Computed values

We ran DFT-r2SCAN on Be4P2S (I-4m2, No. 119) and found that its theoretical minimum direct energy gap is 1.89 eV. We ran DFT-HSE06 on Mg2CdS3 (Fdd2, No. 43) and found that its theoretical minimum direct energy gap is 3.57 eV.